First-principles data

According to DFT-HSE06, POCl2F in P2_1/c has a calculated E_gap of 6.89 eV.